| compound | symmetry | system | functional | mean isomer shift δ with respect to metallic iridium [mm/s] |
|---|---|---|---|---|
| La3Mg7Ir4 intermetallic | C2/m, No. 12 | Ir-193 Moessbauer spectrometry | DFT-r2SCAN | 1.80 |
| Ti5RhIr6 intermetallic | Immm, No. 71 | Ir-193 Moessbauer spectrometry | DFT-r2SCAN | 1.05 |
| NiIr2Cu intermetallic | P4mm, No. 99 | Ir-193 Moessbauer spectrometry | DFT-r2SCAN | 0.26 |
| ScIr2Sn2 | Pmmn | 193Ir Mössbauer spectrum | DFT-r2SCAN | -0.08 |
| neptunium technetium iridium phosphide (Np2TcIr3P4) | P-4m2, No. 115 | Ir-193 Moessbauer spectrometry | DFT-r2SCAN | 0.27 |
| barium rhodium iridium oxide (Ba2RhIrO6) | C2/m, No. 12 | Ir-193 Moessbauer spectrometry | DFT-r2SCAN | -0.43 |
| TaNb2Ir3 intermetallic | P4/mmm, No. 123 | Ir-193 Moessbauer spectrometry | DFT-r2SCAN | 1.04 |
| HoIrIn intermetallic | P-62m, No. 189 | Ir-193 Moessbauer spectrometry | DFT-r2SCAN | 1.09 |